Computed values

1. LaMgPd5P2 [P4/mmm]: r2SCAN DOS at the Fermi level 0.22 per eV per atom
2. B1 La1 Mn2 Si2 [P4/mmm, No. 123]: r2SCAN DOS at the Fermi level 0.30 per eV per atom
3. Rh2SnSi [P21/c]: r2SCAN DOS at the Fermi level 0.40 per eV per atom
4. Rh₅CuAl₆ intermetallic [Immm, No. 71]: r2SCAN DOS at the Fermi level 0.30 per eV per atom
5. LaY₄S₆ (lanthanum yttrium sulfide) [Cmcm, No. 63]: r2SCAN DOS at the Fermi level 0.31 per eV per atom
6. Cl1 Mn1 O3 Sr2 [P4/nmm, No. 129]: r²SCAN+U DOS at the Fermi level 0.12 per eV per atom
7. ordered Mg₀.₅Zn₀.₅Zr₂ [P4/mmm, No. 123]: r2SCAN DOS at the Fermi level 0.98 per eV per atom
8. Ni₂IrSe₄ (nickel iridium selenide) [Imma, No. 74]: r2SCAN DOS at the Fermi level 0.56 per eV per atom
9. Pd₉Ga₂Te (palladium gallium telluride) [P4/mmm, No. 123]: r2SCAN DOS at the Fermi level 0.66 per eV per atom
10. Ca₂Pd₆Zn₉ intermetallic [P6/mmm, No. 191]: r2SCAN DOS at the Fermi level 0.31 per eV per atom
11. Ba₂Ag₄Ga₃Sn intermetallic [P4̄m2, No. 115]: r2SCAN DOS at the Fermi level 0.58 per eV per atom
12. RhTaO₄ (rhodium tantalum oxide) [Cmmm, No. 65]: r2SCAN DOS at the Fermi level 0.038 per eV per atom
13. LaCu2GaAl [I-4m2]: r2SCAN DOS at the Fermi level 0.54 per eV per atom
14. Nb2RhGa3 [P63/mmc]: r2SCAN DOS at the Fermi level 0.47 per eV per atom
15. Pt₂O₃ (platinum oxide) [Cmmm, No. 65]: r2SCAN DOS at the Fermi level 0.34 per eV per atom
16. MnPt₉In₂ intermetallic [P4/mmm, No. 123]: r2SCAN DOS at the Fermi level 0.85 per eV per atom